Calculated properties

hybrid DFT (HSE06) run on Sc2O3 (space group Ia-3), S migration by the interstitial mechanism, bixbyite, charge +2 finished: migration barrier in all three dimensions = 1.32 eV
DFT (r2SCAN) run on Y2Ni4PdAs3 (space group P-4m2) finished: average volume per atom = 15.8 Å³ per atom
DFT (r2SCAN) run on a-Co-Nb-Hf (18 at.% Nb and 14 at.% Hf, balance Co) (remark: a learned potential made the glass; some cells are partly ordered) finished: cv (harmonic, 500 K) = 0.298 J g⁻¹ K⁻¹, cv (harmonic, 600 K) = 0.300 J g⁻¹ K⁻¹
r2SCAN shifted to the HSE06 gap run on CdRhNpO6 (space group P-31c, No. 163) finished: real part of the refractive index at 589 nm with the electric field perpendicular to c = 2.43, n (E ∥ c, λ = 589 nm) = 1.63